{"formula": "ordered Ga0.25Al0.75Sb", "sg": "P-43m, No. 215", "xc": "WC", "volume of the unit cell (8 atoms) [Å³]": 236.3, "volume per atom [Å³]": 29.54}
{"formula": "Al2Si2O7", "sg": "C2/m, No. 12", "xc": "hybrid DFT (HSE06)", "unit-cell volume (Z = 2) [Å³]": 214.0}
{"formula": "VMnNi2", "sg": "I4/mmm", "xc": "DFT-PBEsol", "remark": "doubtful", "unit-cell volume [Å³]": 88.23, "number of formula units Z": 2}
{"formula": "Li3Sc3Nb2C4", "sg": "R-3m", "xc": "DFT (r2SCAN)", "unit cell volume (hexagonal axes, 36 atoms) [Å³]": 563.8}
{"formula": "L10 PtFe", "xc": "SevenNet-0 (machine-learned potential)", "unit-cell volume [Å³]": 28.10, "number of atoms in the cell": 2}
{"formula": "CsZr2N3", "sg": "I4/mmm, No. 139", "xc": "DFT (r2SCAN)", "unit cell volume (Z = 2) [Å³]": 198.5}
{"formula": "BaBr2·H2O", "sg": "P21/m", "xc": "DFT (r2SCAN)", "unit cell volume [Å³]": 255.4, "number of atoms in the cell": 12}
{"formula": "KAgTa2O6", "sg": "R32, No. 155", "xc": "MACE-MPA-0 (machine-learned potential)", "remark": "doubtful", "volume of the conventional unit cell (hexagonal axes, Z = 3) [Å³]": 388.8}
{"formula": "TlCaCl3 (thallium calcium chloride)", "sg": "Pm-3m, No. 221", "xc": "MACE-MPA-0 (machine-learned potential)", "unit-cell volume [Å³]": 158.0, "number of formula units Z": 1, "volume per atom [Å³]": 31.61}
{"formula": "Al2SiO5", "sg": "R32", "xc": "DFT (r2SCAN)", "volume of the conventional unit cell (hexagonal axes) [Å³]": 496.8, "number of atoms in the cell": 48, "volume per atom [Å³]": 10.35}
{"formula": "Ni2V2O7 (nickel pyrovanadate)", "sg": "P21/c, No. 14", "xc": "r2SCAN+U", "volume of the conventional unit cell (Z = 4) [Å³]": 499.8}
{"formula": "Pd4Cd3Al", "sg": "P4/mmm, No. 123", "xc": "DFT (r2SCAN)", "conventional cell volume [Å³]": 130.3, "number of atoms in the cell": 8}
{"formula": "Zr3TaMo4C8", "sg": "P63/mmc", "xc": "DFT (r2SCAN)", "cell volume V (32 atoms) [Å³]": 359.4}
{"formula": "Sn3S4Te2", "sg": "P3m1, No. 156", "xc": "SCAN+rVV10", "volume of the conventional unit cell (Z = 1) [Å³]": 229.4, "volume per atom [Å³]": 25.49}
{"formula": "ZnAl3As4", "sg": "P63mc, No. 186", "xc": "DFT (r2SCAN)", "unit cell volume [Å³]": 364.2, "number of formula units Z": 2}
{"formula": "La6Ge2Bi3Te", "sg": "C2/m, No. 12", "xc": "r2SCAN+rVV10", "unit-cell volume (Z = 2) [Å³]": 814.8, "volume per atom [Å³]": 33.95}